Calculations on rhombohedral BaCu₂Ag (R3̄m, #166) with r²SCAN yield a ΔH_f of -0.05 eV per atom.
With r²SCAN, we obtain for Sc5TiPt6 (Immm) a partial DOS of Sc 3d states at E_F per eV and Sc atom of 0.67, a partial DOS of Ti 3d states at E_F per eV and Ti atom of 1.15 and a partial DOS of Pt 5d states at E_F per eV and Pt atom of 0.27.
With r²SCAN, we obtain for monoclinic K₂ZnCr₂O₈·2H₂O (C2/c, #15) a hole mass along the b-axis of 5.5 m₀, an effective hole mass 3° away from the [101̄] direction of 13 m₀ and an effective hole mass 9° away from the [101] direction of 32 m₀.
Calculations on orthorhombic Mg₆PtAu₂ (Immm, #71) with r²SCAN yield a R at λ = 450 nm of 79 %, a R at λ = 550 nm of 75 %, a R at λ = 633 nm of 80 % and a R at λ = 650 nm of 80 %.
Calculations on the Na(111) [Im3̄m]/InGa₃N₄(010) [Cm] [wurtzite (11-20)] interface with r²SCAN+rVV10 yield a shortest interatomic distance across the interface of 2.26 angstrom and a potential step due to the interface dipole of -1.49 eV.
Calculations on Ca6Rh2N (P21/c) with r²SCAN yield a ħω_p of 2.17 eV, a root mean square (RMS) electron velocity on the Fermi surface of 3.38 ×10⁵ m/s, a ρ·λ of 37.7 ×10⁻¹⁶ Ω m², a minimum plasma frequency of 1.62 eV, a plasma frequency along the direction where it is highest of 2.58 eV and a product of resistivity and electron mean free path along the most favourable axis of 27.7 ×10⁻¹⁶ Ω m².
With r²SCAN+rVV10 with HSE06 band edges, we obtain for Se vacancy in Cd2TeSe (I-42d) (remark: further charges may be stable) a ZPL energy for electron capture by the +1 charge state of 1.06 eV, a mean phonon energy E_ph for capture of an electron by the +1 charge state of 12 meV and a classical energy barrier to non-radiative electron capture by the defect in charge state +1 of 0.05 eV.
With r²SCAN+rVV10 with HSE06 band edges, we obtain for O incorporated on the Te sublattice in B1 SrTe (at the chemical potential limit most favorable to the defect) a formation energy with the Fermi level at midgap of 1.79 eV.
With r²SCAN+rVV10, we obtain for monoclinic PbBr₃ (C2/m, #12) a theoretical band gap of 2.17 eV.
Calculations on K incorporated on the Ba sublattice in tetragonal BaMgO₂ (P4/nmm, #129) with r²SCAN with HSE06 band edges (remark: further charges may be stable) yield a (0/-) charge transition level above the VBM of 0.90 eV and a (0/-) charge transition level below the CBM of 3.28 eV.
With GGA-PBEsol, we obtain for tetragonal EuAu₂Ge₂ (I4/mmm, #139) an electronic mean free path λ at room temperature weighted by contribution to the current of 6.3 nm and an absolute spin polarisation of the current of 0.0 %.
With r²SCAN, we obtain for tetragonal Ti₆InGa₂ (P4₂/mnm, #136) a partial DOS of Ti 3d states at E_F per eV and Ti atom of 0.48, a partial DOS of In 5s states at E_F per eV and In atom of 0.016, a partial DOS of In 5p states at E_F per eV and In atom of 0.11, a partial DOS of Ga 4s states at E_F per eV and Ga atom of 0.009 and a partial DOS of Ga 4p states at E_F per eV and Ga atom of 0.17.
Calculations on Cd2ZnTe3 (Cc) with a fit to the RPA's screening (on r²SCAN's bands) yield a range-separation parameter of 1.14 Å⁻¹.
Calculations on orthorhombic SrSn₃Se₄ (Cmmm, #65) with r²SCAN+rVV10 (remark: has imaginary modes) yield a largest imaginary phonon frequency of -68 cm⁻¹.
Calculations on Li incorporated on the Hg sublattice in monoclinic HgCd₂S₃ (Cc, #9) with r²SCAN+rVV10, against HSE06's band edges yield a donor CTL below the CB minimum of 1.35 eV, an acceptor ionisation energy (E_A − E_V) of 0.18 eV and an ionization energy of the deepest defect level, measured from the nearer band edge of 0.18 eV.
With r²SCAN, we obtain for triclinic GeSi₁₅ (P1, #1) a hole effective mass at 5° from the b axis of 0.31 m₀ and a hole effective mass perpendicular to that direction of 0.32 m₀.
With r²SCAN, we obtain for monoclinic Na₂ScRhSi₄O₁₂ (P2/c, #13) a D_calc of 3.75 g/cm3, a formation energy ΔE_cp relative to the most competing phases of 5 meV atom⁻¹ and an atomisation energy per atom of 5.97 eV per atom.
With r²SCAN+rVV10, we obtain for C12H12CdN10O2 (P21/c) a hole mass 15° off the bc-plane normal of 1.9 m₀ and a hole mass along the b-axis of 2.9 m₀.
Calculations on triclinic C₁₅H₁₉NO₂S (P1̄, #2) with r²SCAN+rVV10 yield a cell volume per atom of 8.3 Å3/atom.
Calculations on monoclinic SrAu₂In₃ (C2/m, #12) with r²SCAN yield a number of 5d electrons per gold atom in filled states of 9.6, an occupied Au 5d band centre relative to E_F of -4.87 eV, a number of 5s electrons per indium atom in filled states of 1.3, an occupied In 5s band centre relative to E_F of -5.30 eV, a number of 5p electrons per indium atom in filled states of 2.2 and an occupied In 5p band centre relative to E_F of -3.05 eV.
Calculations on Fe7Co (Pmmm) with r²SCAN (remark: metallic, and in good metals electrons carry most of the heat) yield a ratio of bulk to shear moduli (K/G) of 2.39, a compressional wave velocity of 5.93 km s⁻¹, a transverse elastic wave velocity v_t of 3.07 km s⁻¹, a Debye temperature of 452 K and a minimum lattice thermal conductivity κ_min of 1.3 W/m-K.
With r²SCAN, we obtain for the 99Ru nuclear gamma resonance (NGR) spectrum of tetragonal YFeRuB₂ (I4̄m2, #119) a Ru isomer shift relative to Ru metal of 0.04 mm/s, a Ru quadrupole interaction eQV_zz of 0.36 mm/s, an EFG V_zz (Ru) of 4.60 ×10²¹ V/m² and an asymmetry parameter of the electric field gradient at Ru of 0.00.
With r²SCAN with HSE06 band edges, we obtain for F incorporated on the O sublattice in triclinic Rb₂In₂(Te₄O₁₀)(TeO₃)₂ (P1̄, #2) (Wyckoff 2i, x = 0.27, y = 0.89, z = 0.15, growth conditions giving the defect its lowest formation energy) (remark: further charges may be stable) a formation energy with the Fermi level at midgap of 0.45 eV.
Calculations on rhombohedral Na₂LaTlI₆ (R3, #146) (at 3 GPa) with GGA-PBEsol (remark: without LO-TO splitting) yield a top zone-centre optical mode of 190 cm⁻¹.